Within r2SCAN with HSE06 band edges, the point defect v_Sr in orthorhombic strontium stannate (Pnma, no. 62) (in the growth that favours it most) is found to have a formation energy with the Fermi level at midgap of 3.06 eV.
Within r2SCAN with HSE06 band edges, the point defect Se_Br in K₃B₆O₁₀Br (R3m, no. 160) (in the growth that favours it most) is found to have a formation energy with the Fermi level at midgap of 0.79 eV.